[r²SCAN] Ho2NiAs2 in P63/mmc: B_0 = 105 GPa
[r2SCAN's bands fitted to HSE06's (with spin-orbit coupling)] niningerite (magnesium sulfide), temperature: 300, bands: hse06, carriers: holes, doping: 19: electronic band gap used (HSE06 hybrid functional, spin-orbit effects included) = 3.80 eV